Computed values

## Cl5 Cs1 Tl4 (R-3m)
HSE06 results
calculated min. direct gap: 3.57 eV

## Be2 Mg1 N2 (P-3m1)
HSEsol results
calculated min. direct gap: 6.76 eV
volumetric mass density: 3.15 g/cm^3

## bismuth oxybromide (P2_13)
HSEsol results
calculated min. direct gap: 3.51 eV
volumetric mass density: 7.98 g/cm^3
energy relative to the most stable decomposition products: 218 meV atom⁻¹
experimental value: BiOBr (P4/nmm): smallest direct gap = 3.0 eV (293 K, optical absorption), density = 8.08 g/cm³ (288 K)

## silver selenite (P3)
rev-vdW-DF2 results
calculated min. direct gap: 2.02 eV

## mercury tungstate (Pnc2)
r2SCANh results
calculated min. direct gap: 3.60 eV
volumetric mass density: 9.67 g/cm^3
experimental value: HgWO4 (monoclinic, C2/c): density = 9.212 g/cm³

## Gd2 O6 Pu1 (Immm)
r2SCAN results
calculated min. direct gap: 0.45 eV

## CaC2 (Pnma)
HSE06 results
calculated min. direct gap: 3.59 eV

## wurtzite zinc sulfide (P6_3mc)
HSE06 results
calculated min. direct gap: 3.35 eV
volumetric mass density: 4.05 g/cm^3
energy relative to the most stable decomposition products: -603 meV atom⁻¹
experimental value: band gap = 3.91 eV (2H, 2 K, gap at Gamma), density = 4.09 g/cm³ (wurtzite 2H, X-ray density)